DFT results

HSE06 run on Si2SnGe (No. 9), uniaxially strained by +1% along [001] finished: lowest ω_opt(Γ) (< 0 if imaginary) = 80.38 cm-1
PET-OMat-S+D3(BJ) (machine-learned potential) run on B4 magnesium selenide, uniaxially strained by +2.25% along [1-100], zero transverse strain finished: lowest ω_opt(Γ) (< 0 if imaginary) = 55.02 cm-1
r²SCAN run on quartz (silicon dioxide) (No. 154), uniaxially strained by +1% along [0001] finished: lowest ω_opt(Γ) (< 0 if imaginary) = 128.3 cm-1, orientation-averaged phonon thermal conductivity at 300 K = 6.424 W/mK, lattice thermal conductivity perpendicular to the c axis at 300 K = 5.055 W/mK, lattice thermal conductivity κL along c at 300 K = 9.163 W/mK, Tr(κL)/3 at 300 K with zero isotopic mass variance = 6.439 W/mK; vs experiment: unstrained SiO2 (quartz, P3121): thermal conductivity 7.1 W/(m K) (approximate value for rock-forming mineral), thermal conductivity 0.104 W/(cm K) (single crystal, along c, 300 K, recommended values, high purity); unstrained SiO2 (α-quartz, P3121): thermal conductivity 0.0621 W/(cm K) (single crystal, in the basal plane, 300 K)
r²SCAN run on WVSb4 (No. 8) finished: lowest ω_opt(Γ) (< 0 if imaginary) = 93.21 cm-1